Computed values

Sc2PtAg (#123)
functional: DFT-r2SCAN
⟨vF⟩: 5.720 10⁵ m/s
direction-averaged ωp: 5.993 eV
Drude ħω_p (ab-plane component): 6.059 eV
c-axis Drude plasma frequency: 5.858 eV
orientationally averaged ρλ figure of merit: 8.625 10⁻¹⁶ Ω m²
ρλ figure of merit for basal-plane transport: 8.524 10⁻¹⁶ Ω m²

Cu2SnSb (#187), lattice fixed to that of Ni2SnSb
functional: DFT-PBEsol
remark: doubtful
⟨vF⟩: 9.219 10⁵ m/s

Au2Sn (#139)
functional: LDA (VWN)+SOC
remark: doubtful
⟨vF⟩: 10.30 10⁵ m/s

WCo2Ni (#123), uniaxial [001] strain of +2.4%
functional: WC
⟨vF⟩: 2.373 10⁵ m/s

Au2InSn (R3m)
functional: r2SCAN+D3(BJ)-ATM
remark: doubtful
⟨vF⟩: 10.95 10⁵ m/s

V2RhGa (#123)
functional: r2SCAN+SOC
remark: doubtful
⟨vF⟩: 3.211 10⁵ m/s

MnPd (#123), under 6 GPa
functional: rVV10
remark: not the ground state
⟨vF⟩: 5.104 10⁵ m/s
spin polarisation near the Fermi level: -46.86 %
max. atomic spin moment ms: 3.904 μ_B
measured: MnPd (CuAuI type, P4/mmm) at ambient pressure: ordered moment = 4.4 μB (for Mn, 298 K, neutron diffraction)

Ni2AuIn (#123), lattice fixed to that of Pd2AuIn
functional: DFT (LDA)
remark: doubtful
⟨vF⟩: 2.879 10⁵ m/s

Si2Al (#123), lattice fixed to that of Ga2Al
functional: AM05
remark: doubtful
⟨vF⟩: 10.94 10⁵ m/s

L12 Pt3Ag (#221), uniaxial [110] strain of -1%
functional: MN12-L
⟨vF⟩: 4.476 10⁵ m/s

AuCu2Sn (I-4m2)
functional: DFT-HSE06
remark: doubtful
⟨vF⟩: 10.52 10⁵ m/s

AgTmS2 (#166)
functional: DFT-PBEsol
⟨vF⟩: 0.748 10⁵ m/s
spin polarisation near the Fermi level: -83.43 %
max. atomic spin moment ms: 1.557 μ_B